tetragonal FeIr2Rh in I-4m2, tetragonal / r2SCAN (remark: other calculations of this phase find no net moment) / magnetic moment: 3.64 μB per formula unit
rhombohedral LiNb(BO3)2 in R-3, rhombohedral / HSE06 / total spin moment: 0.00 μB per formula unit